DFT results

Compound  Symmetry  System  Theory  Remark  Result
NaMnPdO4  Imma  -  r2SCAN+U  -  energy of formation -1.43 eV/atom
Cu2ZnSnSe4  I-42m  (112) surface  r²SCAN  -  surface energy 0.44 J/m2
HgGeSb2  #122  -  r2SCAN+rVV10  metallic, and in good metals electrons carry most of the heat  bulk over shear modulus 2.14; longitudinal sound speed 3.44 km/s; transverse sound speed 1.84 km/s; mean sound speed 2.06 km/s; Debye temperature 195 K; minimum lattice thermal conductivity 0.40 W/(m K)
Ba3Pd2Au4  C2/m  -  r²SCAN  -  bulk modulus 54 GPa
RbK2HgF6  #14  -  HSE  -  calculated band gap 1.64 eV
BaMn(BO3)2  #148  -  r2SCAN+U  -  largest spin moment within a sphere 2.65 μB
CaIn6Ga2  #12  -  r²SCAN  -  width of hyperbolic range 0.00 eV; mean interband ε2 from 800 to 2500 nm 82
Sc2FeAuC  #123  4 GPa  GGA-PBEsol  -  density of states within about 0.2 eV of the Fermi level 0.635 states/eV per atom
alpha-quartz SiO2  P3221  N on O's site next to N on O's site  HSE  -  binding energy (positive if they attract) (Fermi level at the conduction band's bottom) -0.84 eV
NiRhGe2  #26  -  r²SCAN  -  states at the Fermi level per eV per atom of its element (Ni 3d) 0.41; states at the Fermi level per eV per atom of its element (Rh 4d) 0.45; states at the Fermi level per eV per atom of its element (Ge 4s) 0.047; states at the Fermi level per eV per atom of its element (Ge 4p) 0.21
Y5Pb3  #193  -  revPBE+D3  -  volume 28.3 Å³/atom
ZrSnPt3Se10  P3m1  at 6 GPa  rVV10  -  lowest optical phonon at the zone centre (negative if imaginary) 25.92 cm⁻¹
NbO2I  #62  T/K = 300  r2SCAN+rVV10  -  frequency below which heat is carried (50%) 62 cm-1; frequency below which heat is carried (90%) 298 cm-1
TaZn  Cmme  -  r²SCAN  -  interband ε2 (0.5 eV) 56; interband ε2 (0.75 eV) 49; interband ε2 (1 eV) 46; interband ε2 (1.25 eV) 30; interband ε2 (1.5 eV) 26; interband ε2 (2 eV) 22
Pm-3m VIr3 (111) deposited on C2/m NbSb2 (10-1)  -  -  r2SCAN+rVV10  -  work of separation 2.54 J/m²; shortest distance across 2.54 Å; contact potential 0.56 eV
Nb4C2SbAs  #187  -  r²SCAN  -  volume 15.2 Å³/atom
CaNb2O4  #57  hole trapped by its own lattice distortion  r²SCAN  no self-trapped carrier was found  trapping energy 0.00 eV
alpha-PbO2-type GeO2  -  Tb substitutional on Ge  r2SCAN with HSE06 band edges  further charges may be stable; 4f levels left out  transition level above valence band (0/-1) 1.32 eV; transition level below conduction band (0/-1) 2.66 eV
La2NiSi3  #69  -  r²SCAN  -  electrons per atom (filled shells, Si 3p) 2.9; band centre from the Fermi level (filled shells, Si 3p) -2.99 eV
Pd3Si0.75P0.25  #62  random-alloy phase  r²SCAN  -  energy of formation -0.58 eV/atom
Cs4RbK3Br8  #166  -  r2SCAN+rVV10  -  nearest neighbours (K–Br) 3.33 Å; nearest neighbours (Rb–Br) 3.39 Å; nearest neighbours (Cs–Br) 3.54 Å
Y4MgRu2Zn  #166  -  r²SCAN  -  resistivity times mean free path along worst axis 16.5 ×10⁻¹⁶ Ω m²
La3BSe6  #36  -  r2SCAN+rVV10  -  volume 27.7 Å³/atom
pyrochlore Y2Pt2O7  -  -  r²SCAN  -  mean Bader basin volume (Y) 12.0 Å³; mean Bader basin volume (Pt) 13.1 Å³; mean Bader basin volume (O) 11.7 Å³
La4ScIn5  #123  -  r²SCAN  -  elastic constant (C11) 66.8 GPa; elastic constant (C12) 43.2 GPa; elastic constant (C13) 48.1 GPa; elastic constant (C33) 72.7 GPa; elastic constant (C44) 40.0 GPa; elastic constant (C66) 45.1 GPa
Fe6CN  #148  -  r²SCAN  -  volume 10.2 Å³/atom
Ta2Au3  I4/mmm  +2% uniaxial strain along [100], other dimensions held  AM05  -  density of states within about 0.2 eV of the Fermi level 0.621 states/eV per atom
L12 Ni3Sn  #221  point defect Ti_{Ni}, substitution level 1/24  r²SCAN  -  density of states within about 0.4 eV of the Fermi level 0.635 states/eV per atom
SrLaIr2Ge4  #38  -  r²SCAN  -  lattice constant a 4.343 Å; lattice constant b 4.470 Å; lattice constant c 17.36 Å; density 8.884 g/cm³; mean distance to the nearest neighbour 2.648 Å; shortest distance between two atoms 2.396 Å
Sr6InGa  I4/mmm  -  r²SCAN  -  field gradient Vzz (Ga) -2.21 ×10²¹ V/m²; field gradient's asymmetry (Ga) 0.00
TaRhNi  #194  -  DFT-LDA  -  calculated band gap 0.00 eV
Ag2PdO2  #71  hole transport  HSE06 + spin-orbit coupling  -  Seebeck coefficient at 300 K (doping 1e+18 per cm³) 582 μV/K; Seebeck coefficient at 300 K (doping 1e+19 per cm³) 385 μV/K; Seebeck coefficient at 300 K (doping 1e+20 per cm³) 193 μV/K; Seebeck coefficient at 300 K (doping 1e+21 per cm³) 63 μV/K